We ran PBEsol on Ba2TiTaO6 in P4/mmm and found that its volume of the conventional unit cell is 131.9 Å³ and its number of formula units Z is 1.
When Ba3HfTa4O15 in P4/mbm is calculated with r2SCAN+rVV10, the cell volume V (46 atoms) is 638.9 Å³ and the volume per atom is 13.89 Å³.
We ran r2SCAN on Ba4SbI2Cl3 in Cm and found that its conventional cell volume is 884.7 Å³ and its number of atoms in the cell is 20.
We ran r2SCAN+rVV10 on AcKS2 in P63/mmc and found that its volume of the unit cell (8 atoms) is 247.2 Å³.
We ran PBEsol on Ga4Al3N4As3 in R3m and found that its unit-cell volume (hexagonal axes) is 647.7 Å³ and its number of formula units Z is 3.
We ran rev-vdW-DF2 on PdS2Cl6 in P-1 and found that its cell volume (Z = 1) is 227.2 Å³.
When GeSi3 in Pm is calculated with PBE, the conventional cell volume is 255.3 Å³ and the number of formula units Z is 3.
When Sn3TeSe5 in P3m1 is calculated with r2SCAN+rVV10, the unit cell volume (Z = 1) is 246.1 Å³.